Simulation summary

Within DFT-r2SCAN, Na8TiAs4 (Fd-3m, No. 227) is found to have a nearest neighbours (Ti–As) of 2.50 Å, a nearest neighbours (Na–Ti) of 2.97 Å and a nearest neighbours (Na–As) of 3.00 Å.

Within r2SCAN0, mullite-type PbAlO(BO3) is found to have an elastic constant C33 of 157 GPa, an elastic constant C44 of 98.4 GPa and an elastic constant C66 of 67.3 GPa.

La3ZnN (R-3c) was studied in r2SCAN+rVV10, where its quadrupole coupling size (Zn) equals 7.46 MHz, its highest NQR line (Zn) equals 2.24 MHz, its field gradient Vzz (N) equals 0.43 ×10²¹ V/m², its field gradient's asymmetry (N) equals 0.00, its quadrupole coupling size (N) equals 0.211 MHz and its highest NQR line (N) equals 0.158 MHz.

Within DFT-r2SCAN, ReAlSn (I4mm, No. 107) is found to have a lowest optical phonon at the zone centre (negative if imaginary) of 153.1 cm⁻¹, a mean lattice thermal conductivity at 300 K of 18.23 W/(m K), a lattice thermal conductivity across the c axis at 300 K of 18.86 W/(m K), a lattice thermal conductivity along the c axis at 300 K of 16.99 W/(m K) and a mean lattice thermal conductivity at 300 K with a single isotope of each element of 19.04 W/(m K).

Within DFT-r2SCAN, BaAuSn (Imm2, No. 44) is found to have an interband ε2 (3 eV) of 12 and an interband ε2 (5 eV) of 5.2.

The (211) face of Mo6ZnSi (Pm-3, No. 200) was studied in DFT-r2SCAN, where its surface energy equals 2.9 J/m2.

MgGaF5 (Immm, No. 71) was studied in DFT-r2SCAN, where its energy above hull equals 73 meV/atom, its cohesive energy equals 4.51 eV/atom and its density equals 3.66 g/cm³.

Within DFT-r2SCAN, MgHfZnGa (Pmmm, No. 47) is found to have a mean Bader basin volume (Mg) of 6.0 Å³, a mean Bader basin volume (Hf) of 17.7 Å³, a mean Bader basin volume (Zn) of 21.6 Å³ and a mean Bader basin volume (Ga) of 24.0 Å³.

Within DFT-r2SCAN, the Mössbauer hyperfine parameters of 99Ru in Ni2Ru2Ir5 (P-1, No. 2) is found to have an isomer shift against Ru metal (Ru) of -0.08 mm/s, a quadrupole coupling (Ru) of 0.18 mm/s, a field gradient Vzz (Ru) of 2.31 ×10²¹ V/m² and a field gradient's asymmetry (Ru) of 0.10.

LaWN2 (P4/mmm, No. 123) was studied in DFT (LDA), where its energy of formation equals -1.4 eV/atom.

Within DFT-HSE06, CsInI2 (R-3m, No. 166) is found to have a computed band gap of 3.2 eV.

Within DFT-r2SCAN, the (100) face of MnOF2 (P21/c, No. 14) (top layer a half-occupied layer of O, then a half-occupied layer of O and F, from the bulk band edges) is found to have a surface ionization energy of 6.2 eV.

CsDyZnTe3 (Cmcm, No. 63) (300 K) was studied in r2SCAN+rVV10, where its lattice thermal conductivity equals 1.1 W/(m K), its isotopically pure lattice thermal conductivity equals 1.1 W/(m K), its lattice thermal conductivity in 100 nm grains equals 0.92 W/(m K), its lattice thermal diffusivity equals 1.0 mm²/s, its isochoric heat capacity equals 1.14 MJ/(m³ K) and its heat capacity weighted anharmonic linewidth percent of frequency equals 2.2.

Within r2SCAN+rVV10, NH4PO2F2 (Pnma, No. 62) is found to have a gap slope with pressure of 107 meV/GPa, a computed gap slope with log volume of -2.21 eV, a computed least direct gap slope with log volume of -2.56 eV and a hydrostatic bulk modulus of 20.7 GPa.

Within BEEF-vdW, TaCl4 (C2/m) is found to have a computed least direct gap of 1.24 eV.

Y2ScIn3Te6 (C2/m, No. 12) was studied in r2SCAN+rVV10, where its elastic constant (C44) equals 31.0 GPa, its elastic constant (C55) equals 30.8 GPa, its elastic constant (C66) equals 23.6 GPa, its elastic constant (C15) equals -13.1 GPa, its elastic constant (C25) equals 13.2 GPa and its elastic constant (C35) equals 0.0 GPa.